Simulation summary

| formula | space group | method | result |
|---|---|---|---|
| N3Rb3Re | P21/c | DFT-r2SCAN | cell volume (Z = 4) 614.3 Å³ |
| AgF13O8Re4 | C2 | r2SCAN+rVV10 | cell volume (Z = 2) 680.7 Å³ |
| NaCaZr2F11 | Cm | DFT-r2SCAN | cell volume (30 atoms) 467.4 Å³; volume per atom 15.58 Å³ |
| V2W | P-3m1 | DFT-HSE06 | cell volume 41.97 Å³; number of formula units Z 1 |
| In2PAs | P-4m2 | DFT-PBEsol | cell volume 107.1 Å³; number of formula units Z 1 |
| Li2MgSb2Zn | P-4m2 | DFT-PBEsol | cell volume 134.4 Å³; number of formula units Z 1 |
| WRe3ON7H4 | Pmc21 | r2SCAN+rVV10 | cell volume (32 atoms) 289.9 Å³; volume per atom 9.060 Å³ |
| IIn3O4 | P4/mmm | MACE-MPA-0 (machine-learned potential) | cell volume 134.5 Å³; number of formula units Z 1 |